Calculated properties

According to r²SCAN+rVV10, a F-43m SiC (110)/Fm-3m SrO (100) stack has a work of separation of 0.977 J m-2, a shortest distance across the interface of 1.65 Å and an interface dipole Δ of 2.06 eV.
According to r²SCAN, the (110) surface of MgCuSn [F-43m] (ending in MgCuSn over MgCuSn) has an isotropic part of the surface stress tensor (positive for tension) of 0.7 N/m.
At the r²SCAN+U level, PrCu3Fe4O12 [Im-3] shows an incompressibility of 208 GPa.
According to r²SCAN, a C-for-Sc substitution in a-Sc2O3 (site-averaged, E_F at VBM, chemical potentials referenced to graphite and hcp Sc) (remark: the same calculation in HSE06 failed its lab check; a learned potential made the glass) has an E_f (q = +1) of 5.33 eV, an E_f (q = 0) of 8.97 eV and an E_f (q = -1) of 11.48 eV.
According to r²SCAN+U, BaFePuO6 [P-31c] has an average QTAIM charge of Ba of 1.71 e, an average QTAIM charge of Fe of 1.92 e, an average QTAIM charge of Pu of 2.74 e and an average QTAIM charge of O of -1.06 e.
At the r²SCAN+U level, BaNiF5 [P212121] shows a 1D u_rms(Ba) at 0 K of 0.038 Å, a 1D u_rms(Ni) at 0 K of 0.039 Å and a 1D u_rms(F) at 0 K of 0.064 Å.
According to r²SCAN+U, lanthanum vanadite [Imma] has a hull distance of 0.0 meV atom⁻¹ and a density of 6.53 g/cm^3.
According to PBEsol, Nb2Ta2AsN3 [Pmm2] (-0.8% (001) biaxial strain) has an atomic volume of 12.1 A^3/atom.